Calculated properties

Within r2SCAN+D3(BJ), ThLaSe4Cl4 (space group #5) is found to have a mean distance from Th to its 8 nearest neighbours of 2.888 Å and a mean distance from La to its 8 nearest neighbours of 2.977 Å.
ZrMg6Y (space group #187) was studied in r²SCAN, where its plasma frequency equals 2.85 eV, its rms Fermi velocity equals 3.43 ×10⁵ m/s, its resistivity times mean free path equals 23.7 ×10⁻¹⁶ Ω m², its lowest plasma frequency equals 2.59 eV, its highest plasma frequency equals 2.97 eV and its resistivity times mean free path along best axis equals 23.1 ×10⁻¹⁶ Ω m².
Within r²SCAN, a substitutional Zn impurity at the Ag site (Zn_Ag) (site 2 of 6) in Al5Ag3 (space group #156) (x_Zn = 16.7%) is found to have a lattice constant a of 2.898 Å, a lattice constant c of 35.72 Å, a mean distance from the doped site to its 12 nearest neighbours of 2.814 Å and a change in volume per atom of -1.102 %.
Within r²SCAN, CoSrN3 (space group #63) is found to have a plasma frequency of 1.87 eV, a rms Fermi velocity of 3.29 ×10⁵ m/s, a resistivity times mean free path of 50.9 ×10⁻¹⁶ Ω m², a lowest plasma frequency of 0.42 eV, a highest plasma frequency of 2.49 eV and a resistivity times mean free path along best axis of 31.8 ×10⁻¹⁶ Ω m².
RuMnLa (space group #74) was studied in r²SCAN, where its absorption of a small sphere in water (400 to 700 nm) equals 12 μm²/μm³ and its absorption of a small sphere in water (700 to 1350 nm) equals 4.4 μm²/μm³.
Within r²SCAN, NbTi4N (space group #15) is found to have a colour CIELAB (L*) of 78, a colour CIELAB (a*) of -1, a colour CIELAB (b*) of 3 and a colour CIELAB (C*) of 3.
HfCa2O4 (space group #61) (at T = 600 K) was studied in r²SCAN, where its lattice thermal conductivity (a) equals 3.0 W/(m K), its lattice thermal conductivity (b) equals 2.8 W/(m K) and its lattice thermal conductivity (c) equals 2.6 W/(m K).
Within r2SCAN+rVV10, LaO4 (space group #31) is found to have a shear modulus of 39 GPa and a Young's modulus of 103 GPa.